Calculated properties

| formula | space group | functional | result |
|---|---|---|---|
| Rb₂FePdF₆ | I4/mmm, no. 139 | r2SCAN+U | volume of the conventional unit cell (Z = 2) 304.2 Å³; volume per atom 15.21 Å³ |
| CsGaSn₂₄Ge₄Sb₄ | F-43m, no. 216 | DFT-HSE06 | volume of the conventional unit cell 5024 Å³; number of atoms in the cell 136 |
| MnZn2 | I41/amd | DFT-r2SCAN | volume of the conventional unit cell (Z = 8) 333.8 Å³; volume per atom 13.91 Å³ |
| PrRu3B2 | P6/mmm | DFT-r2SCAN | volume of the conventional unit cell 81.00 Å³; number of atoms in the cell 6 |
| AlF3 | Pm-3m | DFT-r2SCAN | volume of the conventional unit cell 46.34 Å³; number of atoms in the cell 4; volume per atom 11.59 Å³ |
| Ti₂₉N₃₅ | P-1, no. 2 | OFR2 | volume of the conventional unit cell (64 atoms) 636.8 Å³; volume per atom 9.950 Å³ |
| LaAlO3 | P21/c | DFT-r2SCAN | volume of the conventional unit cell (60 atoms) 919.8 Å³ |
| Pt₉AuSn₂ | P4/mmm, no. 123 | PET-OMat-S (machine-learned potential) | volume of the conventional unit cell (12 atoms) 198.3 Å³; volume per atom 16.52 Å³ |